Ge3C (P63mc) | PET-MAD-S 1.6 (machine-learned potential) | volume of the conventional unit cell 136.3 Å³ | number of formula units Z 2 | volume per atom 17.04 Å³
SnZnY (P63/mmc) | DFT (PBEsol) | volume of the conventional unit cell (6 atoms) 130.3 Å³